First-principles data

formula  space group  functional  reflectance at 450 nm [%]  reflectance at 550 nm [%]  reflectance at 633 nm [%]  reflectance at 650 nm [%]
Ba1 In2 Ni2  P4/nmm  r2SCAN  50  58  59  60
As1 B2 Ca3 Pt9  P-3m1  r2SCAN  52  63  59  59
La2 Sn1 Y1  P4/mmm  r2SCAN  46  60  60  60
Ag5 Sc1 Zn2  Amm2  r2SCAN  57  60  62  64
N1 Nb3 Rh1  Cmcm  r2SCAN  54  58  59  59
Ba3Pd4In4  I-43m  r2SCAN  46  49  46  49
Nb1 Se2 Ta3  P4mm  r2SCAN+rVV10  41  47  53  55
Ag2 Ca1  Cmcm  r2SCAN  71  76  77  77